Ag6CoF12 (No. 2) by r²SCAN+U -> net magnetic moment 0.05 μB per atom
Sc2W2BC2 (P1) by vdW-DF-cx (remark: doubtful: it includes the strain energy of another functional's geometry) -> formation energy -0.44 eV per atom
NaLiAl4Si2O10(OH)2 (No. 5) by DFT-r2SCAN -> energy above hull 0.0 meV/atom, cohesive energy 5.79 eV/atom, density 2.96 g/cm³ [experiment: NaLiAl4Si2O10(OH)2 (ephesite-2M1, C2/c): density = 2.97 g/cm³]
Cs5PTe (P4/mmm) by r²SCAN+rVV10 -> mean Bader basin volume (Cs) 40.6 Å³, mean Bader basin volume (P) 49.9 Å³, mean Bader basin volume (Te) 63.6 Å³